{"formula": "NbCrB", "sg": "Pnma", "xc": "r2SCAN", "states at the Fermi level per eV per atom of its element (Nb 4d)": 0.45, "states at the Fermi level per eV per atom of its element (Cr 3d)": 0.65, "states at the Fermi level per eV per atom of its element (B 2p)": 0.058}
{"formula": "Fe2Ni2Tl", "sg": "R-3m", "xc": "PBEsol", "formation energy [eV per atom]": 0.26}
{"formula": "Bi7Ta3O18", "sg": "C2/m", "xc": "HSE06", "calculated band gap [eV]": 3.55}
{"formula": "Ti2Pd4Cu3", "sg": "C2/m", "xc": "r2SCAN", "volume [Å³ per atom]": 13.8}
{"formula": "Tl3SO4F", "sg": "P-43m", "xc": "SevenNet-l3i5 (machine-learned potential)", "formation energy [eV per atom]": -1.37}
{"formula": "LiY2NbO6", "sg": "P21/c", "xc": "r2SCAN", "r2SCAN gap without the coupling [eV]": 4.07}
{"formula": "VMoC2", "sg": "R3m", "xc": "PBEsol", "calculated band gap [eV]": 0.00}
{"formula": "scandium vanadate (ScVO4)", "sg": "Cmcm", "case": "Co dopant on a Sc site", "xc": "r²SCAN with HSE06 band edges", "remark": "further charges may be stable", "zero phonon line (electron capture at charge +1) [eV]": 3.23, "relaxation energy (electron capture at charge +1) [eV]": 0.54, "mean phonon energy (electron capture at charge +1) [meV]": 97, "lower bound on the Huang Rhys factor (electron capture at charge +1)": 5.6, "classical barrier to nonradiative capture (electron capture at charge +1) [eV]": 3.33, "emission peak if radiative (electron capture at charge +1) [eV]": 2.69}
{"formula": "nickel niobate (NiNb2O6)", "sg": "P1", "xc": "r²SCAN+U", "energy above hull [meV/atom]": 62, "density [g/cm³]": 5.53}
{"formula": "ZrVIr", "sg": "Imma", "xc": "r2SCAN", "plasma frequency [eV]": 4.02, "rms Fermi velocity [×10⁵ m/s]": 4.05, "resistivity times mean free path [×10⁻¹⁶ Ω m²]": 12.6, "lowest plasma frequency [eV]": 3.59, "highest plasma frequency [eV]": 4.39, "resistivity times mean free path along best axis [×10⁻¹⁶ Ω m²]": 10.2}
{"formula": "NaAlSi", "sg": "P-6m2", "xc": "PET-MAD-S 1.6 (machine-learned potential)", "lowest optical phonon at the zone centre (negative if imaginary) [cm⁻¹]": 136.2}
{"formula": "delafossite LaCuO2", "sg": "R-3m", "case": "+2% uniaxial strain along [11-20]", "xc": "PBEsol", "lowest optical phonon at the zone centre (negative if imaginary) [cm⁻¹]": 111.7}
{"formula": "wurtzite GaN", "sg": "P63mc", "case": "Be on Ga's site next to P on N's site", "xc": "r2SCAN", "remark": "Be_Ga–P_N can rearrange into a lower defect", "metastable transition level above valence band (+4/+3) [eV]": -0.36, "metastable transition level above valence band (+3/+2) [eV]": -0.35, "metastable transition level above valence band (+2/+1) [eV]": -0.20}
{"formula": "Rb2Pd2US4", "sg": "C2/m", "xc": "r2SCAN", "formation energy [eV per atom]": -1.24}
{"formula": "Pd2AuZn", "case": "(110) thin film, t ≈ 9 Å, outermost Au atoms replaced with Mg", "xc": "PBEsol", "mean distance to the nearest neighbour [Å]": 2.628, "height between the outermost atoms [Å]": 7.260, "distance from a replaced site to the nearest atom of the rest of the film [Å]": 2.701}
{"formula": "MAX-phase niobium gallium carbide", "case": "Au dopant on a Nb site, sublattice concentration 1/16", "xc": "PBEsol", "substitution energy [eV]": 3.38}